Simulation summary

formula	space group	functional	remark	result
SnGa2Ni2	P-3m1, No. 164	DFT (r2SCAN)	-	elastic tensor component C11 181 GPa; elastic tensor component C12 93.8 GPa; elastic tensor component C13 79.1 GPa; elastic tensor component C33 258 GPa; elastic tensor component C44 52.7 GPa; elastic tensor component C14 6.5 GPa
CuAs2O6	C2/c, No. 15	DFT (r2SCAN)	elastically unstable	elastic tensor component C11 97.8 GPa; elastic tensor component C12 52.5 GPa; elastic tensor component C13 37.6 GPa; elastic tensor component C22 94.6 GPa; elastic tensor component C23 27.3 GPa; elastic tensor component C33 147 GPa